Simulation summary

| Formula | Symmetry | Theory | Remark | Total magnetic moment [μB/formula unit] |
|---|---|---|---|---|
| β-Er2Si2O7 | - | r²SCAN | 4f moments left out | 0.00 |
| CaSO3 | P21/c | r²SCAN | - | 0.00 |
| MnSe | P63/mmc | TASK | not the ground state | 4.95 |
| Ba2CaB2O6 | C2/m | PBE | - | 0.00 |
| Al4PbBaO8 | Imm2 | HSE06 | - | 0.00 |
| CaCN2 | I4/mcm | r²SCAN | - | 0.00 |
| MoCuAl2 | P4/mmm | HSE06 | other calculations of this phase find no net moment | 0.71 |
| VZr2Se6 | R-3 | HSE12s | another spin order may be lower | 1.75 |